First-principles data

* Ca(ClO4)2 in Fddd: r²SCAN volume of the conventional unit cell 1052 Å³, number of formula units Z 8
* Na2TiO3 in C2/c: HSE volume of the conventional unit cell (24 atoms) 319.7 Å³
* SrTiO2(TeO3) in P21: r²SCAN volume of the conventional unit cell 233.3 Å³, number of formula units Z 2
* niobium monophosphide in Pnma: GGA-PBEsol volume of the conventional unit cell (Z = 4) 126.7 Å³
* manganese metagermanate in Pnna: r2SCAN+U volume of the conventional unit cell 208.8 Å³, number of formula units Z 4
* SbAsSe3 in P21/c: r2SCAN+rVV10 volume of the conventional unit cell (Z = 4) 550.4 Å³
* Hf2MoNbO8 in Amm2: PET-OMat-S (machine-learned potential) volume of the conventional unit cell 261.8 Å³, number of atoms in the cell 24, volume per atom 10.91 Å³
* Ga3BP4 in Amm2: LDA volume of the conventional unit cell (16 atoms) 278.6 Å³
* In3GaSc2P6 in C222: PET-OMAD-S (machine-learned potential) volume of the conventional unit cell 589.3 Å³, number of atoms in the cell 24
* C14H13BrN2O2S in P-1: r2SCAN+rVV10 volume of the conventional unit cell (Z = 2) 680.5 Å³
* HfPtPdZn in I-4m2: HSE volume of the conventional unit cell 127.4 Å³, number of formula units Z 2, volume per atom 15.93 Å³
* ZnSnAsP in I212121: r²SCAN volume of the conventional unit cell (Z = 4) 382.4 Å³, volume per atom 23.90 Å³